DFT results

r2SCAN+rVV10 shifted to the HSE06 gap gives Ag$_2$HgSeCl$_2$ [Cmc2$_1$, no. 36] a refractive index at 589 nm (along a) of 2.36, a refractive index at 589 nm (along b) of 2.49 and a refractive index at 589 nm (along c) of 2.46.

r2SCAN+rVV10 gives the (001) facet of LaI$_3$ [Cmcm, no. 63] (outermost layer I, subsurface LaI) an outer atoms move out from slab middle (I) of 0.10 Å.

PBEsol+DMFT at 600 K with a fixed double counting, paramagnetic predicts that Co2GeAs [P-6m2] (double counting: fixed, bands: pbesol, kelvin: 600) has a paramagnet's gap by DMFT of 0.0 eV, a mass enhancement by DMFT of 1.40, an electronic heat capacity coefficient γ by DMFT, per formula unit of 13.1 mJ/(mol K²), a lasting local moment by DMFT of 0.20 μB and a largest instantaneous local moment along one axis by DMFT of 1.40 μB.

r2SCAN shifted to the HSE06 gap gives SrPo(BO$_3$)$_2$ [R$\bar{3}$, no. 148] a refractive index at 589 nm (across c) of 1.99 and a refractive index at 589 nm (along c) of 1.88.

r2SCAN+SOC predicts that NaLa$_2$SbO$_6$ [R$\bar{3}$, no. 148] has a r2SCAN gap with the coupling of 4.71 eV.

hybrid DFT (HSE06) gives LaYCu$_2$O$_4$ [P$\bar{3}$m1, no. 164] a computed least direct gap of 3.96 eV and a computed band gap with spin-orbit coupling of 3.83 eV.

DFT (r2SCAN) gives the point defect Ti$_{Hf}$ in Hf$_{18.18}$La$_{18.18}$O$_{63.64}$ glass (mean over sites, Fermi level at the valence band's top, against ω-Ti and hcp Hf) (remark: the same calculation in HSE06 failed its lab check; a learned potential made the glass) a formation energy (charge +1) of 0.99 eV, a formation energy (charge 0) of 1.07 eV, a formation energy (charge -1) of 4.50 eV and a formation energy (charge -2) of 8.66 eV.

DFT (r2SCAN) predicts that Ba$_3$Ga$_2$Si$_4$ [C2/m, no. 12] has a permittivity at 633 nm (ε1) of 5.3 and a permittivity at 633 nm (ε2) of 7.1.